## CaZnOS [P63mc]
r2SCAN meta-GGA results
remark: signs depend on the cell's orientation
linear electrooptic coefficient r33 (ionic term): 1.86 pm/V
linear electrooptic coefficient r13 (ionic term): 0.50 pm/V
linear electrooptic coefficient r51 (ionic term): 0.27 pm/V

## face-centered cubic Ag(110)/perovskite NdScO3(001)
r2SCAN+rVV10 results
shortest nearest-neighbor distance across the interface: 2.20 angstrom
interface dipole potential step ΔV: 0.44 eV

## La4NiO8 [Cmmm, No. 65], CB electrons
HSE06 + spin-orbit coupling results
Seebeck coefficient at 300 K and a carrier concentration of 1e+18 cm⁻³: -662 μV/K
Seebeck coefficient at 300 K and a carrier concentration of 1e+19 cm⁻³: -464 μV/K
Seebeck coefficient at 300 K and a carrier concentration of 1e+20 cm⁻³: -272 μV/K
Seebeck coefficient at 300 K and a carrier concentration of 1e+21 cm⁻³: -102 μV/K

## Rb3PdF5 [P4/mbm, No. 127]
r2SCAN meta-GGA results
hole effective mass in the ab plane: 33 m0

## La2Sn3 [P-1, No. 2]
r2SCAN meta-GGA results
number of electrons in occupied 5p states per Sn atom: 2.6
occupied Sn 5p band centre relative to EF: -2.17 eV

## GaAs (gallium(III) arsenide), Zr incorporated on the Ga sublattice, at the chemical potential limit most favorable to the defect
r2SCAN with HSE06 band edges results
defect formation energy at mid-gap: 2.26 eV

## Rh3Ga2Al [P4/mmm, No. 123]
r2SCAN meta-GGA results
ratio of absorption cross-section to particle volume for a small sphere suspended in water at wavelengths of 400 to 700 nm: 16 μm²/μm³
ratio of absorption cross-section to particle volume for a small sphere suspended in water at wavelengths of 700 to 1350 nm: 7.5 μm²/μm³

## GaTaO4 [Pnc2]
r2SCAN meta-GGA results
strongest infrared line wavenumber: 268 cm⁻¹
intensity of the strongest infrared line: 984 km/mol
total infrared absorption intensity: 6955 km/mol
frequency of the highest polar LO mode: 827 cm⁻¹

## Cd7HgS2Se6 [P3m1], neutral S vacancy (next to 4 Cd), 32-atom cell, from the pure elements
DFT (PBEsol) results
defect formation enthalpy ΔHf: 2.9 eV

## K3TaPoSe3 [R3m]
r2SCAN+rVV10 shifted to the HSE06 gap results
n∞: 2.24
optical permittivity ε_opt: 5.02
refractive index at 589 nm: 2.47
optical birefringence (λ → ∞): 0.036
birefringence value (Δn) at λ = 589 nm: 0.093
direct absorption edge (α = 1 μm⁻¹): 2.63 eV

## RuAuAl2 [P4/mmm]
r2SCAN meta-GGA results
G: 83 GPa
elastic modulus (E): 217 GPa

## NdScO3 [Pnma]
rVV10 results
formation energy per atom: -3.7 eV atom⁻¹

## CoNiAl2 [P4/mmm, No. 123]
r2SCAN meta-GGA results
formation energy per atom: -0.6 eV atom⁻¹

## CuPt-type In0.5Ga0.5P, (10-11) facet
r2SCAN meta-GGA results
remark: may be polar
surface energy: 0.9 J/m^2

## V6MnIn [Pm-3, No. 200]
r2SCAN meta-GGA results
K0: 156 GPa

## YSbOS2 [P4/nmm, No. 129]
HSE06+D3(BJ) results
V/N: 19 Å³ per atom

## Co0.74Hf0.14Si0.12 metallic glass
r2SCAN meta-GGA results
remark: a learned potential made the glass
mass density: 9.731 g/cm3
mean coordination: 12.375
average bond length d_avg: 2.593 angstrom
formation energy: -0.129 eV atom⁻¹

## β-LaSc3(BO3)4 [R32], holes
r2SCAN + spin-orbit coupling results
Seebeck coefficient at 300 K and a carrier concentration of 1e+18 cm⁻³: 566 μV/K
Seebeck coefficient at 300 K and a carrier concentration of 1e+19 cm⁻³: 370 μV/K
Seebeck coefficient at 300 K and a carrier concentration of 1e+20 cm⁻³: 184 μV/K
Seebeck coefficient at 300 K and a carrier concentration of 1e+21 cm⁻³: 59 μV/K

## Hf2NbCN2 [I4mm, No. 107]
vdW-DF3-opt1 results
formation energy per atom: -1.5 eV atom⁻¹

## Ba0.35Sr0.65MoO4 [I41/a, No. 88], random solid solution
r2SCAN meta-GGA results
mixing energy per atom (ΔE_mix): 6.1 meV/atom
Ω (regular solution model): 0.161 eV per shared site
ρ: 4.77 g/cm3
(V − V_Vegard)/V_Vegard: 0.1 %

## ordered NaMgAs0.5P0.5 [P4mm, No. 99], T/K = 300
r2SCAN meta-GGA results
median free path of the heat carriers: 12 nm
thermal-conductivity-weighted median phonon group velocity: 2.8 km s⁻¹
median phonon lifetime (heat-carrying modes): 4.0 ps

## Fe2Rh8Zn2SnPb3 [I4/mmm, No. 139], +1.6% strain along the [001] axis, no transverse cell relaxation
HSE12s results
calculated electronic band gap: 0.0 eV

## Si6GeSn5 [Cm]
DFT (PBEsol) results
density of states within about 0.4 eV of the Fermi energy: 0.129 states/eV per atom

## a-Ti0.28Mg0.23Cu0.21N0.28
r2SCAN meta-GGA results
remark: a learned potential made the glass; the alloy has partly unmixed; some cells are partly ordered
isochoric specific heat capacity from harmonic phonons at 100 K: 0.276 kJ/(kg K)
isochoric specific heat capacity from harmonic phonons at 150 K: 0.398 kJ/(kg K)
isochoric specific heat capacity from harmonic phonons at 200 K: 0.479 kJ/(kg K)
isochoric specific heat capacity from harmonic phonons at 250 K: 0.533 kJ/(kg K)
isochoric specific heat capacity from harmonic phonons at 300 K: 0.571 kJ/(kg K)
isochoric specific heat capacity from harmonic phonons at 400 K: 0.615 kJ/(kg K)

## RhIrBr6 [C2, No. 5]
r2SCAN+rVV10 results
in-plane electron mass: 3.4 m0
electron DOS effective mass: 4.0 m0
conduction-band effective DOS at 300 K: 2e+20 cm⁻³
energy of the next conduction band above the lowest one: 0.13 eV
hole effective mass mp*: 1.9 m0
hole effective mass parallel to the layers: 1.6 m0

## Ac2Al3Si [Pmm2]
r2SCAN meta-GGA results
number of electrons in occupied 6d states per Ac atom: 2.2
occupied Ac 6d band centre relative to EF: -1.99 eV
number of electrons in occupied 5f states per Ac atom: 0.3
occupied Ac 5f band centre relative to EF: -2.90 eV
number of electrons in occupied 3p states per Al atom: 2.2
occupied Al 3p band centre relative to EF: -2.55 eV

## cubic diamond (carbon), substitutional Mg
HSE06 hybrid DFT results
ZPL energy for hole capture by the -2 charge state: 3.00 eV
average phonon energy for hole capture in charge state -2: 140 meV

## Hf4S [P2/c, No. 13]
r2SCAN meta-GGA results
formation energy per atom: -0.6 eV atom⁻¹

## NbWSi4 [C2/m, No. 12]
r2SCAN meta-GGA results
elastic constant C44: 210 GPa
elastic constant C55: 187 GPa
elastic constant C66: 209 GPa
elastic constant C15: -0.6 GPa
elastic constant C25: -17.0 GPa
elastic constant C35: 53.4 GPa

## Rb5HBr3F [Cm, No. 8]
r2SCAN meta-GGA results
hole conductivity effective mass (directional harmonic mean): 7.647 m0

## CsGdMo2O8 [P2/c, No. 13], T/K = 300
r2SCAN meta-GGA results
lattice thermal conductivity κL of an individual 100 nm crystallite along the a axis: 0.47 W/mK
lattice thermal conductivity along the b axis within a single 100 nm grain: 1.1 W/mK
single-grain lattice thermal conductivity κl (c axis, 100 nm grain): 1.5 W/mK

## telluronevskite (Bi3TeSe2) [P-3m1]
r2SCAN+rVV10 results
square root of the c-axis mean-square displacement (MSD) of Bi at 298 K: 0.146 angstrom
rms displacement of Bi perpendicular to c at 298 K: 0.118 angstrom
square root of the c-axis mean-square displacement (MSD) of Te at 298 K: 0.121 angstrom
rms displacement of Te perpendicular to c at 298 K: 0.105 angstrom
square root of the c-axis mean-square displacement (MSD) of Se at 298 K: 0.117 angstrom
rms displacement of Se perpendicular to c at 298 K: 0.103 angstrom